## Cs2TaI2Cl4 [I4/mmm, #139]
r2SCAN+rVV10 results
unit cell volume (Z = 2): 617.2 Å³

## Ag2Ga2S3Te [C2, #5]
r2SCAN results
cell volume (16 atoms): 376.7 Å³

## YBrCl2 [P1, #1]
BEEF-vdW results
volume of the unit cell: 275.2 Å³
number of formula units Z: 2
volume per atom: 34.40 Å³

## Au2Cu2In3Sn [Pmm2, #25]
PET-OMAD-S (machine-learned potential) results
volume of the conventional unit cell (Z = 1): 152.5 Å³

## LaScO3 [I4/mcm]
PBE results
conventional cell volume (20 atoms): 268.1 Å³

## anatase TiO2
PET-OMat-S (machine-learned potential) results
volume of the unit cell: 140.7 Å³
number of atoms in the cell: 12
volume per atom: 11.73 Å³

## Ca2TiGeN4 [I-4]
SevenNet-l3i5 (machine-learned potential) results
volume of the unit cell (Z = 2): 229.0 Å³
volume per atom: 14.31 Å³

## NbCo2Zn [Fm-3m, #225]
N12 results
volume of the unit cell: 200.1 Å³
number of formula units Z: 4
volume per atom: 12.50 Å³

## Ti3B3N [Cmcm, #63]
HSE06 results
volume of the unit cell (28 atoms): 259.8 Å³

## tetragonal Mo5Si3 [I4/mcm]
PET-OMat-S (machine-learned potential) results
unit cell volume: 466.1 Å³
number of formula units Z: 4

## Ta8Co3NiAl12 [R-3m, #166]
r2SCAN results
conventional cell volume (hexagonal axes, 72 atoms): 1048 Å³
volume per atom: 14.55 Å³

## Sr5Cu6ThO12 [P4/mmm, #123]
r2SCAN+rVV10 results
volume of the unit cell: 337.0 Å³
number of atoms in the cell: 24
volume per atom: 14.04 Å³

## YV6Sn6 [P6/mmm, #191]
r2SCAN results
conventional cell volume (Z = 1): 239.5 Å³

## Pb2BiNbO6 [I4/m, #87]
SevenNet-l3i5 (machine-learned potential) results
cell volume V: 308.1 Å³
number of atoms in the cell: 20
volume per atom: 15.41 Å³

## RbSi [P-62m, #189]
r2SCAN results
unit cell volume (12 atoms): 558.2 Å³

## Na2Ti8CrO19 [C2/m]
PBE+U results
cell volume V (60 atoms): 712.8 Å³